Task: estimate the MACE-MPA-0 (machine-learned potential) result for intermetallic CoPdFe (space group #44) (remark: without LO-TO splitting).
Answer: highest phonon wavenumber at q = 0 (without LO–TO splitting) 201 cm^-1

Q: What does PET-MAD-S 1.6 (machine-learned potential) give for the zirconium rhenium tin sulfide ZrReSn2S8 (space group #12) (remark: without LO-TO splitting)?
A: The highest phonon wavenumber at q = 0 (without LO–TO splitting) is 386 cm^-1.

Task: estimate the PET-MAD-S 1.6 (machine-learned potential) result for rock salt ScS (-2.25% [001] uniaxial strain, lateral dimensions fixed) (remark: without LO-TO splitting).
Answer: highest phonon wavenumber at q = 0 (without LO–TO splitting) 373 cm^-1

Q: What does r2SCAN+D3(BJ) give for CS14 (space group #166) (pressurized to 3 GPa) (remark: without LO-TO splitting)?
A: The highest phonon wavenumber at q = 0 (without LO–TO splitting) is 1552 cm^-1.

Q: What does GGA-PBEsol give for intermetallic VNb (space group #65) (remark: without LO-TO splitting)?
A: The highest phonon wavenumber at q = 0 (without LO–TO splitting) is 228 cm^-1.

Q: What does PET-OMAD-S (machine-learned potential) give for the silver tin antimonide AgSnSb (space group #156) (remark: without LO-TO splitting)?
A: The highest phonon wavenumber at q = 0 (without LO–TO splitting) is 126 cm^-1.

Task: estimate the r2SCAN+rVV10 result for the cesium thallium silver chloride CsTl2AgCl4 (space group #63) (remark: has imaginary modes; without LO-TO splitting).
Answer: highest phonon wavenumber at q = 0 (without LO–TO splitting) 220 cm^-1

Q: What does r²SCAN give for ordered MgGe0.5Si0.5N2 (space group #82) (remark: without LO-TO splitting)?
A: The highest phonon wavenumber at q = 0 (without LO–TO splitting) is 827 cm^-1.